r²SCAN gives Ru₂ZrGa (space group P4/mmm) a volume of 15.4 Å³/atom.

r2SCAN+rVV10 gives KTlBe₂Cl₆ (space group C2/c) a volume of 27.2 Å³/atom.

r2SCAN+rVV10 predicts that C₉H₁₆B₉CoP₂ (space group P1̄) has a field gradient Vzz (Co) of 12.5 ×10²¹ V/m², a field gradient's asymmetry (Co) of 0.36, a quadrupole coupling size (Co) of 127 MHz and a highest NQR line (Co) of 26.8 MHz.

r2SCAN+U gives Sr₂NbMoO₆ (space group Fm3̄m) a volume of 13.2 Å³/atom.

r²SCAN predicts that the (0001) surface of Mg2Pd3Sn (space group P-3m1) (ending in Mg over Pd and Mg) has a work function of 3.42 eV.

r²SCAN gives BaSrF₄ (space group P4/mmm) a mean on site force constant (Ba) of 131 N/m, a mean on site force constant (Sr) of 113 N/m and a mean on site force constant (F) of 64 N/m.

r²SCAN predicts that AlGa₄NP₄ (space group R3m) has a volume of 18.2 Å³/atom.

r2SCAN+U gives MgCoGe₂O₆ (space group P1̄) an energy above hull of 8 meV/atom and a density of 4.91 g/cm³.